Q: What does PBEsol+DMFT give for PdSe₂ (#12)?
A: The γ is 3.114 mJ/(mol K²).

Q: What does PBEsol+DMFT give for L12 Ni₃Al?
A: The γ is 20.920 mJ/(mol K²).
Experimentally, Ni3Al (Pm-3m) has a Sommerfeld coefficient of 10.74 ×10⁻⁴ k_B/K per atom for Ni3Al (Cu3Au type, zero field, fit with spin-fluctuation term, low-temperature heat capacity).

Q: What does PBEsol+DMFT give for V2Ru4GaSi (P42/mmc)?
A: The γ is 14.912 mJ/(mol K²).

Q: What does PBEsol+DMFT give for CoAgPtNiAl₄ (#47) ((1,1) superlattice)?
A: The γ is 12.128 mJ/(mol K²).

Task: estimate the PBEsol+DMFT result for a two-dimensional crystal of VPtS₂Se₂ (#12) (number of layers: 2).
Answer: γ 17.844 mJ/(mol K²)

Q: What does PBEsol+DMFT give for YTiN₂ (#166)?
A: The γ is 3.252 mJ/(mol K²).

Q: What does PBEsol+DMFT give for Zr3PdNi3P4 (Pm)?
A: The γ is 6.81 mJ/(mol K²).

Task: estimate the PBEsol+DMFT result for Fe₂Co₂Al₃Si (#123) (P4/mmm ordering, 8% unlike pairs).
Answer: γ 20.408 mJ/(mol K²)